{"formula": "Cs2Ba4Sc22Ge6N17", "sg": "I4/mmm", "xc": "r2SCAN", "unit cell volume (102 atoms) [Å³]": 1812}
{"formula": "HfSnO4 (hafnium tin oxide)", "sg": "Pnc2", "xc": "HSE06", "cell volume (12 atoms) [Å³]": 144.6}
{"formula": "Sc3Mn3Sn2", "sg": "P-6m2", "xc": "PBE", "cell volume [Å³]": 151.7, "number of atoms in the cell": 8}
{"formula": "Heusler MnRh2Sn", "sg": "Fm-3m", "xc": "PET-OMat-S (machine-learned potential)", "conventional cell volume [Å³]": 249.1, "number of formula units Z": 4}
{"formula": "SrAg2S2 (strontium silver sulfide)", "sg": "P-3m1", "xc": "r2SCAN", "unit-cell volume (Z = 1) [Å³]": 111.5}
{"formula": "B4GeTiV2", "sg": "P-6m2", "xc": "r2SCAN", "volume of the unit cell [Å³]": 77.76, "number of atoms in the cell": 8}
{"formula": "Li2TiSiO5", "sg": "P4/nmm", "xc": "r²SCAN+rVV10", "unit cell volume [Å³]": 179.6, "number of atoms in the cell": 18}
{"formula": "GeO5Sr3", "sg": "P-43m", "xc": "SevenNet-l3i5 (machine-learned potential)", "unit cell volume (9 atoms) [Å³]": 153.3}
{"formula": "Ge3Si5", "sg": "Amm2", "xc": "GFN1-xTB (tight binding)", "volume of the unit cell [Å³]": 365.2, "number of formula units Z": 2}
{"formula": "TiS2", "sg": "R3m", "xc": "HSE06+D3(BJ)", "cell volume V (hexagonal axes, Z = 3) [Å³]": 162.5}
{"formula": "AsLa2Se", "sg": "C2/c", "xc": "PBEsol", "unit cell volume [Å³]": 893.6, "number of atoms in the cell": 32, "volume per atom [Å³]": 27.93}
{"formula": "ZrTiSi4 (zirconium titanium silicide)", "sg": "F222", "xc": "PBEsol", "unit cell volume [Å³]": 361.6, "number of formula units Z": 4}